Computed values

Within r2SCAN meta-GGA, Sn₅STe₄ [C2/m] (remark: doubtful: the gap is so narrow that the bands may be crossed or inverted) is found to have a calculated smallest direct gap of 0.070 eV.